Calculated properties

## cubic ScTaRu2 (space group Fm-3m)
DFT (r2SCAN) results
reflectance at a wavelength of 450 nm: 52 %
reflectance at a wavelength of 550 nm: 50 %
reflectance at a wavelength of 633 nm: 52 %
reflectance at a wavelength of 650 nm: 53 %

## amorphous Ga0.9Ta0.1O1.6 on 4H-SiC
r2SCAN with hybrid band edges results
remark: a learned potential made the glass; this method failed a lab check: barrier for electrons
conduction-band offset ΔEc (Ga0.9Ta0.1O1.6 minus 4H-SiC): -0.779 eV

## hexagonal Y2TeSe (space group P6_3/mmc)
hybrid DFT (HSE06) results
calculated electronic band gap Eg with SOC included: 0.00 eV

## dehydroxylated pyrophyllite (Al2Si4O11) (space group P-1)
r2SCAN+rVV10 and r2SCAN results
band center of the strongest IR absorption: 1033 cm-1
intensity of the strongest infrared line: 2520 km/mol
total IR intensity: 12799 km/mol
highest infrared-active longitudinal optical mode frequency: 1253 cm-1